Simulation summary

## tetragonal Rb2(O2)2Cl (P4_2/mnm, no. 136)
r2SCAN+rVV10 results
ΔE_hull: 53 meV/atom
atomization energy per atom: 3.10 eV per atom
D(EF): 0.22 per eV per atom
γ_bare: 3.57 mJ/(mol K²)
ρ: 2.83 g cm⁻³

## Cr6C3N (R3)
r2SCAN results
ΔE_hull: 110 meV/atom
atomization energy per atom: 4.92 eV per atom
D(EF): 0.50 per eV per atom
γ_bare: 11.8 mJ/(mol K²)
ρ: 6.15 g cm⁻³

## ScUS3 (Cmcm)
r2SCAN results
vibrational entropy S_vib at T = 50 K: 14.5 J/(mol K)
vibrational entropy S_vib at T = 100 K: 46.0 J/(mol K)
vibrational entropy S_vib at T = 200 K: 106.0 J/(mol K)
vibrational entropy S_vib at T = 298 K: 149.5 J/(mol K)
vibrational entropy S_vib at T = 600 K: 232.5 J/(mol K)
vibrational entropy S_vib at T = 1000 K: 295.5 J/(mol K)

## tetragonal magnesium indium selenide (MgIn2Se4) (P-42m, no. 111)
r2SCAN results
minimum optical phonon frequency ω_min at the Γ point (imaginary modes negative): 56.74 cm-1
orientation-averaged linear thermal expansion coefficient αL(300 K): 7.277 ppm/K
overall Grueneisen parameter (T = 300 K): 0.551
isobaric heat capacity Cp at T = 300 K: 166.04 J/(mol K)
S(298.15 K): 269.85 J/(mol K)

## Ba3SrZn2 (P4/mmm)
r2SCAN results
ΔE_hull: 27 meV/atom
atomization energy per atom: 1.93 eV per atom
D(EF): 0.78 per eV per atom
γ_bare: 10.98 mJ/(mol K²)
ρ: 4.08 g cm⁻³

## orthorhombic cobalt sulfarsenide (CoAsS) (Pmn2_1, no. 31), (010) surface, 4.5 Å thick
PBEsol+DMFT results
linear specific heat coefficient γ: 6.975 mJ/(mol K²)

## tetragonal Ca2Ir3ZnGa4 (P-4m2, no. 115)
r2SCAN results
ΔE_hull: 46 meV/atom
atomization energy per atom: 4.42 eV per atom
D(EF): 0.46 per eV per atom
γ_bare: 10.8 mJ/(mol K²)
ρ: 9.15 g cm⁻³
E_form (SOC): -0.568 eV per atom

## La5Zn (P4/mmm)
r2SCAN results
atomization energy per atom: 3.65 eV per atom
D(EF): 1.10 per eV per atom
γ_bare: 15.54 mJ/(mol K²)
ρ: 6.10 g cm⁻³